Computed values

[HSE06 hybrid DFT] ScPt2Ga [P4/mmm, no. 123]: unit cell volume (4 atoms) = 64.87 Å³
[DFT (PBE)] sodium oxide (Na2O) [Pn-3m, no. 224]: unit cell volume (6 atoms) = 131.5 Å³
[DFT (PBEsol)] W3P2N [R32, no. 155]: unit cell volume (hexagonal axes) = 233.2 Å³, number of atoms in the cell = 18
[r2SCAN meta-GGA] KBiO2 [P3_121, no. 152]: unit cell volume (12 atoms) = 212.6 Å³, volume per atom = 17.72 Å³
[r2SCAN meta-GGA] Mn3Co3B2C [P-6, no. 174]: unit cell volume = 83.16 Å³, number of formula units Z = 1
[PET-OMat-S (machine-learned potential)] ZnBe4SeTe4 [Imm2, no. 44]: unit cell volume (20 atoms) = 457.5 Å³
[HSEsol] CsLa3O5 [Pnma, no. 62]: unit cell volume = 747.0 Å³, number of formula units Z = 4, volume per atom = 20.75 Å³
[r2SCAN meta-GGA] YThC4 [P4/mmm]: unit cell volume = 88.68 Å³, number of formula units Z = 1
[DFT (PBEsol)] Hf2TiSiO8 [I-4m2, no. 119]: unit cell volume = 272.0 Å³, number of formula units Z = 2
[CHGNet 0.3.0 (machine-learned potential)] CaMnSb2 [P4/nmm, no. 129] (remark: not the ground state): unit cell volume (Z = 2) = 203.9 Å³
[r2SCAN meta-GGA] β-PbAlO(BO3): unit cell volume (56 atoms) = 658.6 Å³, volume per atom = 11.76 Å³
[DFT (PBEsol)] Ti2Mo2Ge3Si5 [Amm2]: unit cell volume = 339.3 Å³, number of atoms in the cell = 24, volume per atom = 14.14 Å³
[DFT (PBEsol)] Ba5Ga6 [P-6m2]: unit cell volume = 321.4 Å³, number of atoms in the cell = 11
[PET-MAD-S 1.6 (machine-learned potential)] Be3Zn3SeTe5 [P3m1, no. 156]: unit cell volume = 296.1 Å³, number of atoms in the cell = 12
[r2SCAN+rVV10] SrScSb [P4/nmm, no. 129]: unit cell volume (Z = 2) = 179.0 Å³
[r2SCAN meta-GGA] Y2NiRu [Fm-3m, no. 225]: unit cell volume = 311.4 Å³, number of formula units Z = 4, volume per atom = 19.46 Å³
[r2SCAN meta-GGA] Pb2CdTeO6 [C2/c, no. 15]: unit cell volume = 564.8 Å³, number of formula units Z = 4, volume per atom = 14.12 Å³
[r2SCAN+rVV10] anti-K2NiF4-type Sr4Sb2O: unit cell volume = 423.8 Å³, number of formula units Z = 2
[r2SCAN meta-GGA] Nb2AlC [R-3m, no. 166]: unit cell volume (hexagonal axes) = 177.8 Å³, number of atoms in the cell = 12, volume per atom = 14.82 Å³
[PET-OMat-S (machine-learned potential)] TaRuCoTi [P4mm]: unit cell volume (4 atoms) = 58.61 Å³, volume per atom = 14.65 Å³
[DFT (PBEsol)] BiRuTi2O6 [R3]: unit cell volume (hexagonal axes, 30 atoms) = 339.1 Å³
[r2SCAN+rVV10] CsFeSe2 [C2/c, no. 15]: unit cell volume (Z = 4) = 508.5 Å³, volume per atom = 31.78 Å³
[PBE+U] Rb2LiFe3F12 [C2/m, no. 12]: unit cell volume = 570.2 Å³, number of atoms in the cell = 36, volume per atom = 15.84 Å³
[DFT (PBEsol)] Pd6Ni2AgSn3 [C2/m, no. 12]: unit cell volume (24 atoms) = 365.6 Å³
[rev-vdW-DF2] Sb2Se [P-3m1, no. 164]: unit cell volume (Z = 3) = 261.3 Å³
[HSE06+D3] WMoSe2S2 [Cmc21]: unit cell volume = 467.5 Å³, number of atoms in the cell = 24
[CHGNet 0.3.0 (machine-learned potential)] ZnCd5O6 [P31m, no. 157]: unit cell volume (Z = 1) = 194.1 Å³, volume per atom = 16.18 Å³
[r2SCAN meta-GGA] Ta5Mo4Mn [C2/m, no. 12]: unit cell volume (20 atoms) = 328.0 Å³
[r2SCAN meta-GGA] Pt4Ni5 [I4/mmm]: unit cell volume (Z = 2) = 231.4 Å³
[PET-OMat-S (machine-learned potential)] BaRhCoAs2 [F222]: unit cell volume (20 atoms) = 420.2 Å³
[r2SCAN meta-GGA] YNiCuSi2 [I-4m2, no. 119]: unit cell volume = 151.7 Å³, number of formula units Z = 2
[r2SCAN meta-GGA] SrMnP2 [Cmme, no. 67]: unit cell volume (Z = 4) = 349.6 Å³, volume per atom = 21.85 Å³